{"compound": "NdFe₂Sb₂", "space_group": "I4/mmm", "method": "PBE", "remark": "another spin order may be lower", "total magnetic moment [μB per formula unit]": 8.63}